{"compound": "Sc4IrCo", "space_group": "P4/mmm", "method": "DFT (LDA)", "total spin moment per formula unit [μB]": 0.34}
{"compound": "NbI₃", "space_group": "P6₃/mcm", "method": "DFT-HSE06", "net magnetic moment [μB per formula unit]": 0.00}
{"compound": "La₂NiSnO₆", "space_group": "P2₁/c", "method": "DFT-PBE", "remark": "other calculations of this phase find no net moment", "magnetic moment [μB/formula unit]": 2.0}
{"compound": "TlCuF3", "space_group": "I4/mcm", "method": "DFT-r2SCAN", "total magnetic moment [μB per formula unit]": 0.00}